First-principles data

hybrid DFT (HSE06) predicts that Sc3Cu2Zn [P4/mmm] has a volume of the unit cell (Z = 1) of 107.5 Å³.
r2SCAN+rVV10 gives Tl2AgTaS4 [Cm] a volume of the unit cell of 422.4 Å³ and a number of formula units Z of 2.
DFT-LDA gives GaIn3O6 [R3] a volume of the unit cell (hexagonal axes) of 348.5 Å³, a number of formula units Z of 3 and a volume per atom of 11.62 Å³.
DFT (r2SCAN) predicts that TaTiNi10 [C2/m] has a volume of the unit cell of 270.9 Å³, a number of atoms in the cell of 24 and a volume per atom of 11.29 Å³.
DFT (r2SCAN) predicts that In5AlSb6 [P3m1] has a volume of the unit cell (12 atoms) of 410.4 Å³.
DFT (PBE) predicts that CrNi15Al4 [P4/mmm] has a volume of the unit cell (20 atoms) of 223.6 Å³ and a volume per atom of 11.18 Å³.
DFT (r2SCAN) predicts that ErNbRu2 [Fm-3m] has a volume of the unit cell (Z = 4) of 271.8 Å³.
DFT (PBEsol) gives ScTiNO2 [I2_12_12_1] a volume of the unit cell (Z = 4) of 212.6 Å³.
r2SCAN+D4 gives GaF3 [P6_3/mmc] a volume of the unit cell of 116.5 Å³ and a number of formula units Z of 2.
DFT (r2SCAN) predicts that MgPt5P [P4/mmm] has a volume of the unit cell (7 atoms) of 106.3 Å³.
PBE+U predicts that ScVNbO6 [P-1] has a volume of the unit cell of 200.3 Å³ and a number of atoms in the cell of 18.
r2SCAN+D3(BJ) gives HfSn3S3Se5 [P3m1] a volume of the unit cell (12 atoms) of 298.1 Å³.